DFT results

| Compound | Symmetry | Functional | Result |
|---|---|---|---|
| tetragonal Li₄Se | I4₁/amd | r2SCAN | unit cell volume (20 atoms) 410.4 Å³; volume per atom 20.52 Å³ |
| hexagonal indium monotelluride | P6₃/mmc | LDA | unit cell volume (4 atoms) 117.0 Å³ |